DFT results

PBE predicts that ordered Ca0.5Sr0.5TiO3 (P4/mmm) has a unit-cell volume of 119.6 Å³, a number of atoms in the cell of 10 and a volume per atom of 11.96 Å³. r²SCAN+rVV10 predicts that Li2Sn2Te3 (R-3m) has a unit-cell volume (hexagonal axes) of 593.0 Å³, a number of atoms in the cell of 21 and a volume per atom of 28.24 Å³. r2SCAN gives TiTaO4 (P2/c) a unit-cell volume of 134.8 Å³ and a number of atoms in the cell of 12. optPBE-vdW gives L12 Pt3In (Pm-3m) a unit-cell volume (4 atoms) of 67.39 Å³ and a volume per atom of 16.85 Å³. r2SCAN gives TiMn2Rh (Cmcm) a unit-cell volume (Z = 4) of 232.6 Å³. LDA gives ordered Sc0.6In0.2Ga0.2N (R3m) a unit-cell volume (hexagonal axes, 30 atoms) of 323.5 Å³ and a volume per atom of 10.78 Å³. r2SCAN predicts that beryllium silicon nitride (Pmc21) has a unit-cell volume (16 atoms) of 132.6 Å³. AM05 predicts that TaW5Mo2 (I4/mmm) has a unit-cell volume (Z = 2) of 253.1 Å³. r²SCAN+rVV10 gives ScAl4Bi4 (P21/c) a unit-cell volume of 1847 Å³ and a number of atoms in the cell of 72. SevenNet-0 (machine-learned potential) predicts that lithium metaaluminate (Pna21) has a unit-cell volume (16 atoms) of 167.6 Å³ and a volume per atom of 10.48 Å³. r²SCAN+rVV10 gives AcSnBr (P4/nmm) a unit-cell volume (6 atoms) of 189.5 Å³ and a volume per atom of 31.59 Å³. SevenNet-l3i5 (machine-learned potential) predicts that Ru2Si (Pnma) has a unit-cell volume (Z = 4) of 159.9 Å³. PET-OMAD-S+D3(BJ) (machine-learned potential) gives Cu4Mg2SiGeSe8 (Amm2) a unit-cell volume of 676.5 Å³ and a number of formula units Z of 2. HSE06 predicts that CaHOAt (C2/m) has a unit-cell volume of 365.6 Å³, a number of formula units Z of 4 and a volume per atom of 22.85 Å³. PW91 predicts that SnO2 (P3221) has a unit-cell volume of 156.3 Å³ and a number of atoms in the cell of 9. r2SCAN gives PtRh5Te8 (F-43m) a unit-cell volume of 1336 Å³ and a number of formula units Z of 4. r2SCAN predicts that Fe2AlS4 (Fd-3m) has a unit-cell volume of 1018 Å³ and a number of formula units Z of 8. PBEsol gives Ga3AlAs2P2 (Cm) a unit-cell volume of 342.6 Å³ and a number of formula units Z of 2. r2SCAN gives Pt5InSi (P4/mmm) a unit-cell volume of 111.2 Å³, a number of formula units Z of 1 and a volume per atom of 15.89 Å³. PBEsol gives trilithium vanadate (I4/mmm) a unit-cell volume of 128.4 Å³, a number of atoms in the cell of 16 and a volume per atom of 8.024 Å³. r2SCAN predicts that LuCuSi (P-6m2) has a unit-cell volume of 209.6 Å³ and a number of formula units Z of 4. PET-MAD-S 1.6 (machine-learned potential) gives Ti3Nb2N5 (Immm) a unit-cell volume (20 atoms) of 200.4 Å³. AM05 predicts that BiAgSeS (P3m1) has a unit-cell volume of 304.4 Å³ and a number of formula units Z of 3. PBE predicts that Zr2NTe (Pmm2) has a unit-cell volume of 73.91 Å³ and a number of atoms in the cell of 4. r²SCAN+U predicts that WO(PO4) (Pna21) has a unit-cell volume (Z = 4) of 392.3 Å³ and a volume per atom of 14.01 Å³. PBEsol gives NaPrRuH6 (F-43m) a unit-cell volume of 357.2 Å³ and a number of atoms in the cell of 36. r2SCAN gives Ta4TlTe2 (I4/mmm) a unit-cell volume (Z = 2) of 344.3 Å³ and a volume per atom of 24.59 Å³. HSEsol gives KAlSe2 (C2/c) a unit-cell volume (64 atoms) of 1772 Å³ and a volume per atom of 27.68 Å³. HSE06 gives Zn4PtO6 (Immm) a unit-cell volume (Z = 8) of 952.2 Å³ and a volume per atom of 10.82 Å³. LDA gives Cs2K3AuO2Te (P-4m2) a unit-cell volume of 281.0 Å³ and a number of formula units Z of 1. PBEsol predicts that PbHg4S3Se2 (C2/m) has a unit-cell volume (Z = 2) of 446.3 Å³ and a volume per atom of 22.32 Å³. SOGGA predicts that RuBi2 (Pnnm) has a unit-cell volume of 139.1 Å³ and a number of formula units Z of 2.